According to r2SCAN+rVV10, C12H10ClN3O4 (space group P-1) has an atomic volume of 9.8 Å³ per atom.
At the r2SCAN level, Ba$_4$Rh$_2$Ag$_5$ (space group P2/m) shows an atomic volume of 27.9 Å³ per atom.